dimolybdenum carbide [P-31m] was studied in r2SCAN, where its magnetic moment equals 0.00 μB/formula unit.
CdI2-type palladium ditelluride was studied in rev-vdW-DF2, where its total magnetic moment equals 0.00 μB/formula unit.
MnAgS2 [P63/mmc] was studied in r2SCAN, where its M_tot equals 0.00 μB per formula unit.
RuPdF7 [Cccm] was studied in r²SCAN+rVV10, where its net magnetic moment equals 0.00 μB/formula unit.
CuCa2BaSi2O8 [P-3m1] was studied in LDA+U (remark: another spin order may be lower), where its net moment m per formula unit equals 1.00 Bohr magnetons.
IrLaO3 [Cmcm] was studied in r2SCAN, where its magnetic moment per formula unit equals 0.00 μB.
Within MS2, B2 FeRh [Pm-3m] is found to have a net magnetic moment of 4.30 μB/formula unit.
TiLuO3Br [C2/m] was studied in optB86b-vdW, where its net magnetic moment equals 0.00 μB/formula unit.
Within r2SCAN, PbPd5Si [P4/mmm] is found to have a total magnetic moment per formula unit of 0.00 μB.
Within PBE, CrMoSr2O6 [P4/mmm] (remark: not the ground state) is found to have a net moment per formula unit of 2.01 μB.
Within PBEsol, B2 MnPt [Pm-3m] (remark: not the ground state) is found to have a magnetic moment of 4.45 μB per formula unit.
AcInO3 [R3c] was studied in r2SCAN, where its net magnetic moment equals 0.00 μB/formula unit.
TlMgCa2 [Fm-3m] was studied in r2SCAN, where its net moment m per formula unit equals 0.00 Bohr magnetons.
Be2CON2 [Pmc21] was studied in r²SCAN+rVV10, where its net magnetic moment equals 0.00 μB/formula unit.
Al8Fe4Mn [I4/mmm] was studied in r2SCAN, where its net moment m per formula unit equals 10.62 Bohr magnetons.
RhCs2H5 [P4/mmm] was studied in r2SCAN, where its total spin moment equals 0.00 μB per formula unit.
Ca10P6O24S [P-3] was studied in r2SCAN, where its net moment m per formula unit equals 0.00 Bohr magnetons.
Cu2BaO2 [I41/amd] was studied in r2SCAN, where its total spin moment equals 0.00 μB/formula unit.
Within r²SCAN+rVV10, TcSe2O6 [Imm2] is found to have a magnetic moment of 0.00 μB/formula unit.
Within r²SCAN+rVV10, RhCeSb [P63/mmc] is found to have a net moment per formula unit of 0.00 μB.
Within WC, L12 Pt3Mn [Pm-3m] is found to have a total magnetic moment of 4.25 μB/formula unit.
Within r²SCAN+U, VSnO4 [P-421m] is found to have a total spin moment of 0.00 μB/formula unit.
hexagonal dinickel phosphide was studied in r2SCAN, where its M_tot equals 0.00 μB per formula unit.
Within r²SCAN+U, BaMn(TeO3)2 [R-3] is found to have a total spin moment of 0.00 μB/formula unit.